Simulation summary

Crystal & Space group & Case & Method & Result \\
\hline
Sr₂CuIn₃ & #69 & - & DFT-r2SCAN & permittivity at 633 nm (ε1) -6.5; permittivity at 633 nm (ε2) 14 \\
In₃AlAs₄ & #215 & Mg at the In position, at the allowed chemical potentials that minimize its formation energy & r2SCAN+rVV10 with HSE06 band edges & formation energy with Fermi level at valence band top (charge 0) 0.94 eV; formation energy with Fermi level at valence band top (charge -1) 0.98 eV \\